* AsN2H6 in P-1: r2SCAN+rVV10 formation energy -0.26 eV/atom
* tetragonal WPd12In3 in P4/mmm: HSE12s density of states within about 0.4 eV of the Fermi level 0.286 states/eV per atom
* cubic Ni7AgAu4In4 in P-43m: GGA-PBEsol reflectance at 589 nm 48.83 %, extinction coefficient at 589 nm 2.681, extinction coefficient at 193 nm 1.930
* La4TiN5 in I4: r2SCAN meta-GGA width of hyperbolic range 0.00 eV, mean interband ε2 from 800 to 2500 nm 3.3
* rhombohedral Mg12Ga6Al in R-3: r2SCAN meta-GGA resistivity times mean free path along worst axis 15.3 ×10⁻¹⁶ Ω m²
* amorphous Si30.3Mg13.6O20.2N35.9: r2SCAN+rVV10 (remark: a learned potential made the glass) harmonic heat capacity (500 K) 0.993 J/(g K), harmonic heat capacity (600 K) 1.06 J/(g K)
* In4As3P in P-43m, holes: r2SCAN+SOC (remark: The undoped crystal's own electrons and holes change the coefficient by 10 μV/K or more up to 10¹⁸ per cm³ at 600 K and up to 10¹⁹ at 900 K, and the second set's often at heavier doping and lower temperature too. Those values, of which some even have their sign reversed, hang on the gap, and on giving electrons and holes the same relaxation time. r2SCAN usually makes a gap too narrow. HSE06 gives these bands a gap of 0.57 eV) Seebeck coefficient at 900 K (doping 1e+18 per cm³) -88 μV/K, Seebeck coefficient at 900 K (doping 1e+19 per cm³) 295 μV/K, Seebeck coefficient at 900 K (doping 1e+20 per cm³) 258 μV/K, Seebeck coefficient at 900 K (doping 1e+21 per cm³) 115 μV/K
* CrB-type ZrAl: r2SCAN meta-GGA shear modulus 74.5 GPa, Young's modulus 184 GPa, Poisson ratio 0.23, density 5.00 g/cm³, hydrostatic bulk modulus 114 GPa, universal anisotropy index 0.75 [experimental value: density 5.022 g/cm³ (X-ray density)]